Simulation summary

orthorhombic Fe6MnTi5 [Immm, no. 71]; r²SCAN; Ti 3d PDOS per atom integrated over occupied states 3.0; centre of gravity of the occupied Ti 3d states with respect to the Fermi energy -1.93 eV; Mn 3d PDOS per atom integrated over occupied states 5.7; centre of gravity of the occupied Mn 3d states with respect to the Fermi energy -2.17 eV; Fe 3d PDOS per atom integrated over occupied states 6.9; centre of gravity of the occupied Fe 3d states with respect to the Fermi energy -2.13 eV
orthorhombic Al3Ni5 [Cmmm, no. 65]; r²SCAN; Ni 3d PDOS per atom integrated over occupied states 8.9; centre of gravity of the occupied Ni 3d states with respect to the Fermi energy -2.27 eV; Al 3p PDOS per atom integrated over occupied states 2.4; centre of gravity of the occupied Al 3p states with respect to the Fermi energy -4.52 eV